TiNbO₄ (space group I4̄m2)
functional: r²SCAN
net spin moment: 0.1 μB per atom

BaZn₂ (space group Imma)
functional: r²SCAN
density: 5.76 g/cm³
atomisation energy per atom: 1.86 eV atom⁻¹
electronic density of states at the Fermi level N(EF): 0.54 per eV per atom